DFT results

Task: estimate the r2SCAN+rVV10 result for Y5I8 (space group #12).
Answer: net magnetic moment 0.03 μB/atom

Q: What does DFT-LDA give for ZrY2O5 (space group #2)?
A: The net magnetic moment is 0.00 μB/atom.

Q: What does r2SCAN+rVV10 give for InAgTl4Te4 (space group #23)?
A: The net magnetic moment is 0.00 μB/atom.

Q: What does r2SCAN meta-GGA give for Ti3InC2 (space group P63/mmc)?
A: The net magnetic moment is 0.00 μB/atom.

Task: estimate the r2SCAN+rVV10 result for V2Be2TlCsO8 (space group #164).
Answer: net magnetic moment 0.00 μB/atom

Task: estimate the DFT (PBE) result for KVF3 (space group Pm-3m) (on the lattice of KMgF3).
Answer: net magnetic moment 0.60 μB/atom

Task: estimate the r2SCAN meta-GGA result for fluorite-type RhH2.
Answer: net magnetic moment 0.00 μB/atom

Task: estimate the r2SCANh result for MnO2 (space group #87).
Answer: net magnetic moment 0.00 μB/atom

Task: estimate the r2SCAN meta-GGA result for Pr4N2Se3 (space group #15) (remark: 4f moments left out).
Answer: net magnetic moment 0.00 μB/atom

Q: What does r2SCAN+D3 give for orthorhombic I (space group Cmce)?
A: The net magnetic moment is 0.00 μB/atom.

Task: estimate the r2SCAN meta-GGA result for MoV2O6 (space group #136).
Answer: net magnetic moment 0.44 μB/atom

Q: What does r2SCAN+D4 give for NH2BrO4 (space group P1)?
A: The net magnetic moment is 0.00 μB/atom.

Q: What does r2SCAN meta-GGA give for SnCuLu (space group #186)?
A: The net magnetic moment is 0.00 μB/atom.

Task: estimate the r2SCAN meta-GGA result for PtTiSi (space group #62).
Answer: net magnetic moment 0.00 μB/atom

Task: estimate the r2SCAN meta-GGA result for K2TlVO4 (space group Ccc2).
Answer: net magnetic moment 0.00 μB/atom

Task: estimate the r2SCAN meta-GGA result for La3Si2B12 (space group #65).
Answer: net magnetic moment 0.00 μB/atom

Task: estimate the r2SCAN+rVV10 result for BaAu2S4O16 (space group #97).
Answer: net magnetic moment 0.00 μB/atom

Q: What does DFT (PBE) give for BaLi4Te3 (space group #166)?
A: The net magnetic moment is 0.00 μB/atom.

Task: estimate the r2SCAN+rVV10 result for NaBiSe2 (space group R-3m).
Answer: net magnetic moment 0.00 μB/atom

Task: estimate the r2SCAN meta-GGA result for glaserite-type V2LuK3O8.
Answer: net magnetic moment 0.00 μB/atom

Task: estimate the r2SCAN+rVV10 result for half-Heusler PbPdZr.
Answer: net magnetic moment 0.00 μB/atom

Task: estimate the DFT-LDA result for AgKO2 (space group #63).
Answer: net magnetic moment 0.00 μB/atom

Q: What does r2SCAN+rVV10 give for In3TlTe2 (space group #156)?
A: The net magnetic moment is 0.00 μB/atom.

Q: What does r2SCAN meta-GGA give for PtPd2Lu (space group #123)?
A: The net magnetic moment is 0.00 μB/atom.